DFT (r2SCAN) predicts that Mg2HgZnTe4 in P3m1 has a volume of the unit cell of 263.4 Å³, a number of formula units Z of 1 and a volume per atom of 32.92 Å³.
PET-OMAD-S (machine-learned potential) predicts that Cu3In2 in No. 12 (remark: doubtful: it relaxed to a cell whose proportions differ from the given one's by over 8%) has a volume of the unit cell of 162.4 Å³, a number of formula units Z of 2 and a volume per atom of 16.24 Å³.
hybrid DFT (HSE06) gives Sr2IrH5 in I4mm a volume of the unit cell (Z = 2) of 222.5 Å³.
DFT (PBE) gives Ni4Ta4Ge7 in No. 139 a volume of the unit cell (Z = 4) of 872.4 Å³.
SevenNet-l3i5 (machine-learned potential) predicts that Na2HPS4 in Cm (remark: doubtful: it relaxed to a cell whose proportions differ from the given one's by over 8%) has a volume of the unit cell (16 atoms) of 383.8 Å³.
DFT (r2SCAN) predicts that V2Ga5 in No. 127 has a volume of the unit cell of 216.3 Å³ and a number of atoms in the cell of 14.
DFT (PBEsol) predicts that GaPb3 in No. 225 has a volume of the unit cell of 439.9 Å³ and a number of atoms in the cell of 16.
optB88-vdW gives Ge5S2SeTe2 in No. 107 a volume of the unit cell of 509.8 Å³, a number of atoms in the cell of 20 and a volume per atom of 25.49 Å³.
DFT (PBEsol) predicts that HfV2N3 in No. 187 has a volume of the unit cell of 112.3 Å³, a number of formula units Z of 2 and a volume per atom of 9.358 Å³.
DFT (r2SCAN) predicts that NaSi2O4(OH) in Pc has a volume of the unit cell (18 atoms) of 228.4 Å³.
DFT (r2SCAN) gives Ca2SbI in No. 166 a volume of the unit cell (hexagonal axes, Z = 3) of 418.9 Å³.
DFT (r2SCAN) gives Mg6SbPN2 in No. 123 a volume of the unit cell (Z = 1) of 153.5 Å³.
DFT (PBEsol) predicts that TiCoCuPt in No. 99 has a volume of the unit cell (Z = 1) of 51.91 Å³.
DFT (r2SCAN) gives Li4Ba2Fe2Al2As5P in No. 25 a volume of the unit cell (16 atoms) of 322.9 Å³ and a volume per atom of 20.18 Å³.
SCAN+rVV10 predicts that Sc6WO12 in No. 148 has a volume of the unit cell (hexagonal axes, 57 atoms) of 643.9 Å³.
DFT (PBE) gives SnGeO4 in No. 14 a volume of the unit cell of 135.5 Å³ and a number of formula units Z of 2.